Calculated properties

Task: estimate the r²SCAN with HSE06 band edges result for a vacant calcium site in CaB4S7 [Pmn21, #31].
Answer: number of unpaired electrons (q = +2) 0.00, number of unpaired electrons (q = -1) 1 and number of unpaired electrons (q = -2) 0.00

Q: What does r²SCAN with HSE06 band edges give for hydrogen at an interstitial site in columbite-type magnesium metavanadate [Pbcn, #60]?
A: The number of unpaired electrons (q = +1) is 0.00 and the number of unpaired electrons (q = 0) is 1.

Task: estimate the r²SCAN with HSE06 band edges result for a tantalum-on-lithium antisite defect in lithium metatantalate [Pnma, #62] (remark: further charges may be stable).
Answer: number of unpaired electrons (q = +4) 0.00, number of unpaired electrons (q = +3) 1 and number of unpaired electrons (q = +2) 0.00

Task: estimate the r²SCAN+rVV10 with HSE06 band edges result for a sulfur interstitial in Cd3TeS2 [Fdd2, #43].
Answer: number of unpaired electrons (q = +2) 0.00, number of unpaired electrons (q = +1) 1 and number of unpaired electrons (q = 0) 0.00